Calculated properties

crystal & symmetry & functional & result \\
\hline
half-Heusler GdPtSb & - & DFT-r2SCAN & antiferromagnetic transition temperature 9.4 K; T$_{MFA}$ 13 K; T$_{CW}$ -31 K; spin wave (SW) bandwidth W$_{SW}$ 1.5 meV; max. magnon speed 0.85 km s⁻¹; magnon velocity (minimum) 0.66 km s⁻¹ \\
Ba$_{2}$CoN$_{2}$ & C2/m & DFT-r2SCAN & antiferromagnetic transition temperature 51 K; T$_{MFA}$ 730 K; T$_{CW}$ -692 K \\